First-principles data

HfV14W [Cmmm] / r2SCAN / average Hf Bader charge 0.58 e / average V Bader charge 0.07 e / average W Bader charge -1.56 e